Calculated properties

According to DFT-r2SCAN, Ba2CuF6 in Cmce has an effective density of states in the valence band at room temperature of 6.5e+20 per cm³, a splitting between the top valence band and the next same-spin band of 0.27 eV and an absolute VBM↑–VBM↓ separation of 0.38 eV.